When H2SiCO [Cmc21] is calculated with r²SCAN+rVV10, the unit cell volume is 194.4 Å³ and the number of formula units Z is 4. We ran SevenNet-l3i5 (machine-learned potential) on Ta2MoB4 [Immm] and found that its conventional cell volume is 143.7 Å³ and its number of atoms in the cell is 14. When Mn2IrPt [Cmmm] is calculated with r²SCAN, the conventional cell volume is 113.3 Å³ and the number of atoms in the cell is 8. We ran r²SCAN on SnO(SO4) [C2/c] and found that its volume of the unit cell (Z = 4) is 369.0 Å³. We ran r²SCAN on Sr2InN2 [Cmce] and found that its unit cell volume is 815.6 Å³ and its number of formula units Z is 8. We ran LDA on BiI2Br [P1] and found that its cell volume (Z = 2) is 297.0 Å³. We ran r²SCAN on La2Co3Ge [R-3m] and found that its unit cell volume (hexagonal axes, 18 atoms) is 333.4 Å³. When Zn2C [P42/mnm] is calculated with PET-MAD-S 1.6 (machine-learned potential), the conventional cell volume (6 atoms) is 74.16 Å³ and the volume per atom is 12.36 Å³. We ran PBEsol on Pd2HfGe2 [I4/mmm] and found that its volume of the unit cell (Z = 2) is 164.7 Å³. When HfCoPdIn [P4/nmm] is calculated with MACE-MPA-0 (machine-learned potential), the volume of the unit cell (Z = 2) is 131.9 Å³. We ran WC on KLuS2 [R-3m] and found that its conventional cell volume (hexagonal axes) is 289.1 Å³ and its number of formula units Z is 3. When ordered In2Si1.5Ge0.5O7 [R-3m] is calculated with PBEsol, the unit-cell volume (hexagonal axes, 66 atoms) is 650.5 Å³. When CrAl2H6 [Fm-3m] is calculated with r²SCAN, the unit-cell volume (36 atoms) is 232.6 Å³. When LiZn4AlSe6 [P3] is calculated with r²SCAN+rVV10, the volume of the conventional unit cell is 271.3 Å³ and the number of atoms in the cell is 12. We ran SevenNet-0 (machine-learned potential) on GaBSb2 [R3m] and found that its volume of the unit cell (hexagonal axes, Z = 3) is 275.3 Å³ and its volume per atom is 22.94 Å³. When Ge2BiAsSe5 [Cm] is calculated with HSE06, the cell volume (18 atoms) is 485.6 Å³ and the volume per atom is 26.98 Å³. We ran r²SCAN+rVV10 on ordered AgCd0.5Zn1.5GaS4 [P1] and found that its unit cell volume is 335.2 Å³ and its number of atoms in the cell is 16. We ran PET-OMAD-S (machine-learned potential) on AuInTe2 [P1] and found that its unit-cell volume is 237.1 Å³, its number of formula units Z is 2 and its volume per atom is 29.64 Å³. When Sc2InHf2N5 [R-3m] is calculated with r²SCAN, the conventional cell volume (hexagonal axes, Z = 3) is 388.7 Å³. When In4Sb2STe8 [C2/m] is calculated with r²SCAN+rVV10, the volume of the conventional unit cell (30 atoms) is 934.7 Å³. When AlNH2 [Cm] is calculated with rev-vdW-DF2, the conventional cell volume (Z = 2) is 79.86 Å³. When Y4CuTeSe2 [P2/m] is calculated with r²SCAN+rVV10, the volume of the unit cell is 200.1 Å³ and the number of atoms in the cell is 8. When Ba2Bi2OSe4 [P21/m] is calculated with r²SCAN, the unit cell volume (18 atoms) is 554.4 Å³. We ran PBE+U on Ca2CrGaO5 [Ima2] and found that its cell volume V is 451.4 Å³ and its number of atoms in the cell is 36. We ran rev-vdW-DF2 on LaAgPb [P63mc] and found that its cell volume (6 atoms) is 168.3 Å³. When TiBiRu2O6 [R3] is calculated with PBE, the conventional cell volume (hexagonal axes) is 359.0 Å³, the number of atoms in the cell is 30 and the volume per atom is 11.97 Å³. When spinel Sn3N4 is calculated with PET-OMat-S (machine-learned potential), the cell volume (Z = 8) is 763.2 Å³ and the volume per atom is 13.63 Å³. We ran MACE-MPA-0+D3(BJ) (machine-learned potential) on Ga7AlN8 [Cm] and found that its cell volume V is 361.6 Å³ and its number of formula units Z is 2. We ran PBE on FeCoB2 [I-4m2] and found that its cell volume V (Z = 4) is 127.1 Å³ and its volume per atom is 7.945 Å³. When Cd2SnPbP3Sb [P1] is calculated with MACE-MPA-0 (machine-learned potential), the cell volume V is 234.2 Å³, the number of formula units Z is 1 and the volume per atom is 29.27 Å³. We ran PBEsol on 2H-AuAlO2 [P63/mmc] and found that its cell volume V is 88.54 Å³ and its number of formula units Z is 2. We ran PET-OMAD-S (machine-learned potential) on PdCuAsO [P4/nmm] and found that its unit-cell volume (8 atoms) is 130.4 Å³ and its volume per atom is 16.30 Å³.